{"formula": "F4GaH4N", "sg": "#140", "xc": "r²SCAN+rVV10", "remark": "has imaginary modes", "most negative phonon frequency [1/cm]": -449, "phonon cutoff frequency [1/cm]": 3498, "maximum longitudinal phonon frequency at the Gamma point [1/cm]": 3498}
{"formula": "O8P2RhSr", "sg": "#12", "xc": "DFT-r2SCAN", "remark": "has imaginary modes", "most negative phonon frequency [1/cm]": -55}
{"formula": "GeNV3", "sg": "#63", "xc": "DFT-r2SCAN", "remark": "has imaginary modes", "most negative phonon frequency [1/cm]": -88, "phonon cutoff frequency [1/cm]": 669}
{"formula": "CLa2N6Si4", "sg": "#62", "xc": "DFT-r2SCAN", "remark": "has imaginary modes", "most negative phonon frequency [1/cm]": -91, "phonon cutoff frequency [1/cm]": 1033}
{"formula": "SrSn5Te6", "sg": "C2/m", "xc": "r²SCAN+rVV10", "remark": "has imaginary modes", "most negative phonon frequency [1/cm]": -21, "phonon cutoff frequency [1/cm]": 146, "maximum longitudinal phonon frequency at the Gamma point [1/cm]": 143}
{"formula": "Cr4NiS8Zn", "sg": "#216", "xc": "DFT-r2SCAN", "remark": "has imaginary modes", "most negative phonon frequency [1/cm]": -60, "phonon cutoff frequency [1/cm]": 396}
{"formula": "Ag2Au3S3", "sg": "#5", "xc": "r²SCAN+rVV10", "remark": "has imaginary modes", "most negative phonon frequency [1/cm]": -27, "phonon cutoff frequency [1/cm]": 399}
{"formula": "ordered In2.5Ga0.5F4", "sg": "#82", "xc": "DFT-r2SCAN", "remark": "has imaginary modes", "most negative phonon frequency [1/cm]": -35, "phonon cutoff frequency [1/cm]": 624, "maximum longitudinal phonon frequency at the Gamma point [1/cm]": 623}
{"formula": "O7SnTi3", "sg": "#11", "xc": "DFT-r2SCAN", "remark": "has imaginary modes", "most negative phonon frequency [1/cm]": -79, "phonon cutoff frequency [1/cm]": 952, "maximum longitudinal phonon frequency at the Gamma point [1/cm]": 926}
{"formula": "MnSn2F6", "sg": "C2/c", "xc": "r²SCAN+U+rVV10", "remark": "has imaginary modes", "most negative phonon frequency [1/cm]": -37, "phonon cutoff frequency [1/cm]": 479, "maximum longitudinal phonon frequency at the Gamma point [1/cm]": 478}
{"formula": "CuLuSe3Sr", "sg": "#63", "xc": "DFT-r2SCAN", "remark": "has imaginary modes", "most negative phonon frequency [1/cm]": -8, "phonon cutoff frequency [1/cm]": 206, "maximum longitudinal phonon frequency at the Gamma point [1/cm]": 206}
{"formula": "Rh9Si5Y4", "sg": "#166", "xc": "DFT-r2SCAN", "remark": "has imaginary modes", "most negative phonon frequency [1/cm]": -53, "phonon cutoff frequency [1/cm]": 459}
{"formula": "Ba3IrO6", "sg": "P4/mnc", "xc": "DFT-r2SCAN", "remark": "has imaginary modes", "most negative phonon frequency [1/cm]": -78, "phonon cutoff frequency [1/cm]": 733}
{"formula": "As2AuLa2O", "sg": "#12", "xc": "DFT-r2SCAN", "remark": "has imaginary modes", "most negative phonon frequency [1/cm]": -16}
{"formula": "ordered InSe0.25S0.75", "sg": "#31", "xc": "r²SCAN+rVV10", "remark": "has imaginary modes", "most negative phonon frequency [1/cm]": -14, "phonon cutoff frequency [1/cm]": 339, "maximum longitudinal phonon frequency at the Gamma point [1/cm]": 338}
{"formula": "Fe2IrO8Sr", "sg": "#2", "xc": "r²SCAN+U", "remark": "has imaginary modes", "most negative phonon frequency [1/cm]": -34}